First-principles data

compound; space group; system; functional; remark; result
ordered Sc0.25Ga0.75N; Cm, no. 8; Sc vacancy (V_Sc), optimal growth conditions for forming the defect; r2SCAN with HSE06 band edges; further charges may be stable; defect formation energy ΔH_D,q (q = -3, E_F = E_V) 12.57 eV
wolframite-type O4ScTa; -; O self-interstitial (O_i), optimal growth conditions for forming the defect; r2SCAN with HSE06 band edges; -; "defect formation energy ΔH_D,q (q = +2, E_F = E_V) 0.99 eV; defect formation energy ΔH_D,q (q = +1, E_F = E_V) 1.78 eV; defect formation energy ΔH_D,q (q = 0, E_F = E_V) 2.91 eV; defect formation energy ΔH_D,q (q = -1, E_F = E_V) 5.88 eV; defect formation energy ΔH_D,q (q = -2, E_F = E_V) 8.06 eV"
LiSi2N3; Cmc21; interstitial Li, in the growth that favours it most; r2SCAN with HSE06 band edges; further charges may be stable; defect formation energy ΔH_D,q (q = +1, E_F = E_V) -1.71 eV
La2O7Si2; P1, no. 1; H interstitial defect (H_i), optimal growth conditions for forming the defect; r2SCAN with HSE06 band edges; -; "defect formation energy ΔH_D,q (q = +1, E_F = E_V) -2.08 eV; defect formation energy ΔH_D,q (q = -1, E_F = E_V) 6.39 eV"
Bi2GeO5; Cmc21, no. 36; substitutional Sn impurity at the Bi site (Sn_Bi), optimal growth conditions for forming the defect; r2SCAN with HSE06 band edges; -; "defect formation energy ΔH_D,q (q = 0, E_F = E_V) 2.00 eV; defect formation energy ΔH_D,q (q = -1, E_F = E_V) 4.21 eV"
BaCuSF; P4/nmm; F vacancy, in the growth that favours it most; r2SCAN with HSE06 band edges; -; "defect formation energy ΔH_D,q (q = +1, E_F = E_V) 0.37 eV; defect formation energy ΔH_D,q (q = 0, E_F = E_V) 2.34 eV"
HgCd3Te4; P-4m2; interstitial H, in the growth that favours it most; r2SCAN+rVV10 with HSE06 band edges; further charges may be stable; "defect formation energy ΔH_D,q (q = +1, E_F = E_V) 0.94 eV; defect formation energy ΔH_D,q (q = -1, E_F = E_V) 3.12 eV"
Dy2O3; P-3m1; F on O's site, site 2d at 1/3 2/3 0.65, in the growth that favours it most; r2SCAN with HSE06 band edges; -; defect formation energy ΔH_D,q (q = +1, E_F = E_V) -3.87 eV
Pb3GeO5; P21; interstitial O, in the growth that favours it most; r2SCAN with HSE06 band edges; further charges may be stable; "defect formation energy ΔH_D,q (q = +2, E_F = E_V) 0.36 eV; defect formation energy ΔH_D,q (q = +1, E_F = E_V) 1.08 eV; defect formation energy ΔH_D,q (q = 0, E_F = E_V) 1.82 eV; defect formation energy ΔH_D,q (q = -2, E_F = E_V) 4.71 eV"
AlGeP; P3m1, no. 156; substitutional C impurity at the P site (C_P), Wyckoff 1c, x = 2/3, y = 1/3, z = 0.41, under growth conditions that most favour this defect; r2SCAN with HSE06 band edges; -; "defect formation energy ΔH_D,q (q = 0, E_F = E_V) 1.50 eV; defect formation energy ΔH_D,q (q = -1, E_F = E_V) 1.53 eV"
Bi6O15P2Zn; C2, no. 5; Zn self-interstitial (Zn_i), optimal growth conditions for forming the defect; r2SCAN with HSE06 band edges; -; "defect formation energy ΔH_D,q (q = +2, E_F = E_V) -3.28 eV; defect formation energy ΔH_D,q (q = 0, E_F = E_V) 2.60 eV"
Mg4N4Zr; P-1, no. 2; substitutional S impurity at the N site (S_N), 2i site, fractional coordinates 0.35, 0.34, 0.49, growth regime where this defect forms most readily; r2SCAN with HSE06 band edges; -; "defect formation energy ΔH_D,q (q = +1, E_F = E_V) -1.16 eV; defect formation energy ΔH_D,q (q = 0, E_F = E_V) 1.22 eV"